1. orthorhombic LaCoSi2 [Cmcm]: DFT-r2SCAN La 5d PDOS at E_F (states/eV/La atom) 0.45, La 4f PDOS at E_F (states/eV/La atom) 0.066, Co 3d PDOS at E_F (states/eV/Co atom) 0.77, Si 3p PDOS at E_F (states/eV/Si atom) 0.23